rhombohedral magnesium vanadium oxide Mg3V2O8 in No. 166; SevenNet-l3i5 (machine-learned potential); cell volume (hexagonal axes): 453.5 Å³; number of atoms in the cell: 39; volume per atom: 11.63 Å³
orthorhombic Ba4O2SeTe in No. 38; DFT (PBEsol); volume of the unit cell (Z = 2): 491.6 Å³
triclinic C10H12N4O5S in No. 1; MACE-MPA-0+D3(BJ) (machine-learned potential); unit cell volume: 325.1 Å³; number of formula units Z: 1
orthorhombic barium strontium calcium oxide BaSrCa2O4 in No. 65; PBEsol+D3(BJ); conventional cell volume: 255.7 Å³; number of formula units Z: 2
orthorhombic BrNbO2 in No. 62; r2SCAN+rVV10; unit-cell volume: 276.8 Å³; number of formula units Z: 4
trigonal magnesium tin cobalt fluoride MgSnCoF6 in No. 149; r2SCAN meta-GGA; cell volume V (Z = 1): 124.4 Å³; volume per atom: 13.83 Å³
Tl3VSe4 in I-43m; DFT (PBEsol); unit cell volume (16 atoms): 449.2 Å³
orthorhombic ordered Mo0.5W0.5O3 in No. 28; HSE06 hybrid DFT; unit cell volume (16 atoms): 223.5 Å³
SnPb2S2I2 in C2/m; HSE06 hybrid DFT; cell volume V: 490.9 Å³; number of atoms in the cell: 14; volume per atom: 35.07 Å³
orthorhombic Co-Cu-Ag-Al compound Co2CuAg3Al4 in No. 38; EAM (force field); volume of the conventional unit cell: 304.8 Å³; number of atoms in the cell: 20; volume per atom: 15.24 Å³
tetragonal barium copper tungsten oxide Ba2CuWO6 in No. 139; r2SCAN meta-GGA; cell volume: 270.3 Å³; number of atoms in the cell: 20
monoclinic BiMgN4SbZn in No. 7; PET-OMat-S (machine-learned potential); unit cell volume: 243.9 Å³; number of formula units Z: 2; volume per atom: 15.24 Å³
orthorhombic BeFH in No. 24; DFT (PBEsol); volume of the unit cell: 126.4 Å³; number of atoms in the cell: 12; volume per atom: 10.54 Å³
cristobalite-like AsBO4; DFT (PBE); unit cell volume: 144.6 Å³; number of atoms in the cell: 12
Mo2GaAlB2 in Amm2; r2SCAN meta-GGA; unit cell volume: 138.5 Å³; number of formula units Z: 2
tetragonal Hg-Ag compound Hg4Ag in No. 87; DFT (PBEsol); conventional cell volume (Z = 2): 212.3 Å³
cubic sodium lanthanum osmium oxide NaLa2Os3O11 in No. 201; r2SCAN meta-GGA; cell volume V (68 atoms): 853.4 Å³
orthorhombic Ba-Pd-Ga compound Ba3Pd2Ga2 in No. 71; r2SCAN meta-GGA; conventional cell volume (Z = 2): 420.4 Å³
tetragonal lithium mercury bromide Li2HgBr4 in No. 82; HSE06 hybrid DFT; unit cell volume: 421.8 Å³; number of atoms in the cell: 14; volume per atom: 30.13 Å³
Ga3NAs2 in Pmm2; DFT (PBEsol); volume of the conventional unit cell (Z = 2): 219.1 Å³; volume per atom: 18.26 Å³
MgZnO2 in P4/mmm; DFT-LDA; unit-cell volume: 37.59 Å³; number of atoms in the cell: 4
tetragonal La-Au-In compound LaAu4In2 in No. 139; r2SCAN meta-GGA; unit cell volume: 296.2 Å³; number of atoms in the cell: 14
rhombohedral Ag-Zn-Ga compound Ag2Zn3Ga3 in No. 155; HSE06 hybrid DFT; cell volume V (hexagonal axes, Z = 3): 398.2 Å³
Ba2IrZnN in P4/mmm; DFT (PBEsol); cell volume V: 121.9 Å³; number of atoms in the cell: 5; volume per atom: 24.39 Å³
rhombohedral Ca-Ni-Pd compound Ca2NiPd3 in No. 166; r2SCAN meta-GGA; volume of the unit cell (hexagonal axes, 18 atoms): 320.9 Å³
CuLi4 in I4/m; r2SCAN+SOC; volume of the conventional unit cell (Z = 2): 159.3 Å³; volume per atom: 15.93 Å³
purple gold (Al2Au); DFT (PBE); unit cell volume: 222.2 Å³; number of atoms in the cell: 12
BaScMg in Imma; r2SCAN meta-GGA; unit cell volume: 421.9 Å³; number of atoms in the cell: 12
rhombohedral Pt-Ni compound PtNi in No. 166; CHGNet 0.3.0 (machine-learned potential); volume of the unit cell (hexagonal axes, Z = 3): 80.96 Å³; volume per atom: 13.49 Å³
cubic potassium tantalum fluoride KTaF6 in No. 225; PBEsol+D3(BJ)-ATM; volume of the conventional unit cell (32 atoms): 735.8 Å³
orthorhombic strontium molybdenum nitride Sr3MoN4 in No. 61; r2SCAN meta-GGA; unit-cell volume: 1181 Å³; number of atoms in the cell: 64
HfZrTi2Si4 in Pm; SevenNet-l3i5 (machine-learned potential); unit cell volume: 131.0 Å³; number of formula units Z: 1